Compound	Space group	Case	Functional	Remark	Reciprocal of the direction-averaged inverse hole effective mass [m0]
tetragonal K3RbLi4Te4	I4mm, No. 107	-	AK13	doubtful	1.302
orthorhombic sulfur dioxide	Aea2, No. 41	-	DFT-r2SCAN	-	1.810
MgIn2Se2Te2	C2	-	TASK	doubtful	0.406
orthorhombic In2O2ClBr	Pmm2, No. 25	using the Tl2O2ClBr cell parameters	rev-vdW-DF2	doubtful	2.259